crystal  symmetry  functional  result
PtSe4  P21/c  r²SCAN+rVV10  cell volume (Z = 2) 227.5 Å³
Ca2SiF8  C2/m  PBEsol+D3  unit cell volume (Z = 2) 266.4 Å³
Zr2SiGeO8  I-4m2  PET-OMAD-S (machine-learned potential)  cell volume V 271.5 Å³; number of atoms in the cell 24; volume per atom 11.31 Å³
MgCuZnCdSe4  I-4  GAM  cell volume V 426.3 Å³; number of formula units Z 2; volume per atom 26.64 Å³